First-principles data

Hf₃NiBe₂Al₃ intermetallic (space group P6̄2m, #189); r2SCAN; average atomic basin volume of hafnium from Bader analysis: 15.5 Å^3; average atomic basin volume of nickel from Bader analysis: 23.6 Å^3; average atomic basin volume of beryllium from Bader analysis: 9.8 Å^3; average atomic basin volume of aluminum from Bader analysis: 15.4 Å^3